First-principles data

crystal	space group	case	functional	remark	result
AlB2	P6/mmm	+3% uniaxial strain along [11-20]	r2SCAN	-	volume 9 Å³ per atom
AgCaP	P-62m	Ag-site vacancy	HSE06	-	transition level above valence band (0/-1) 0.02 eV; transition level below conduction band (0/-1) 0.13 eV
Cu4IrZr	F-43m	-	r2SCAN	-	volume 13 Å³ per atom
Ca2Ir3Ni3Sr	P2	-	r2SCAN	-	formation energy -0.3 eV per atom
Hg5Pb3S6Se2	P3m1	-	PBEsol	-	volume 29 Å³ per atom
Sc3C2	P-3m1	at 15 GPa	r2SCAN	-	volume 13 Å³ per atom
BaCa5Mg6	Cmmm	-	r2SCAN	-	wavelength (dip in reflectance) 410 nm; reflectance (dip in reflectance) 54 %
Ba5SnTe6	C2/m	N substituting for Te, site 4i at 0.26 0 0.74	r2SCAN+rVV10 with HSE06 band edges	further charges may be stable	transition level above valence band (+3/0) 0.44 eV; transition level below conduction band (+3/0) 1.86 eV; transition level above valence band (0/-1) 0.74 eV; transition level below conduction band (0/-1) 1.56 eV
FeLaN3	C2/m	-	r2SCAN	-	shear modulus 17.6 GPa; Young's modulus 49.3 GPa; Poisson ratio 0.40; density 4.93 g/cm³; hydrostatic bulk modulus 82.2 GPa; universal anisotropy index 8.9
PdPt3Se8	R-3m	-	r2SCAN + SOC	The undoped crystal's own electrons and holes change the coefficient by 10 μV/K or more up to 10²⁰ per cm³ at 300 K, up to 10²⁰ at 600 K and up to 10²¹ at 900 K, and the second set's often at heavier doping and lower temperature too. Those values, of which some even have their sign reversed, hang on the overlap, and on giving electrons and holes the same relaxation time. r2SCAN can close a real gap. HSE06 gives these bands a gap of 0.06 eV	undoped Seebeck coefficient (300 K) -23 μV/K; undoped Seebeck coefficient (600 K) -33 μV/K; undoped Seebeck coefficient (900 K) -35 μV/K
AgGa3Sn	P21/m	-	r2SCAN	-	resistivity times mean free path along worst axis 14.5 ×10⁻¹⁶ Ω m²
(0 1 0)-oriented BrHK2S surface	P2_1/m	14.4 Å film	r2SCAN	-	surface electron affinity 1.3 eV
CoRu2Sc3	P4/mmm	-	MACE-MPA-0 (machine-learned potential)	-	shear modulus (Hill average) 60.84 GPa; Young's modulus (Hill average) 158.9 GPa; elastic constant C11 258.1 GPa; elastic constant C12 74.90 GPa; elastic constant C13 75.64 GPa; elastic constant C33 257.5 GPa
K2Al2O3F2	C2/m	-	r2SCAN	-	volume 15 Å³ per atom
CrO8Rb3V2	P-3m1	-	r2SCAN+U	-	electron effective mass 3.20 electron masses
non-crystalline (SiO2)0.699(La2O3)0.205(TiO2)0.096	-	-	HSE06	a learned potential made the glass	calculated gap with tail states 5.101 eV